We ran r2SCAN+rVV10 on Mg(HSO$_{4}$)F (Cc) and found that its theoretical density is 2.71 g cm⁻³, its formation energy with respect to competing phases is 13 meV per atom and its cohesion energy is 4.52 eV atom⁻¹.

When Tl$_{2}$HgBr$_{4}$ (Pbam) is calculated with GGA-PBEsol, the theoretical density is 6.75 g cm⁻³.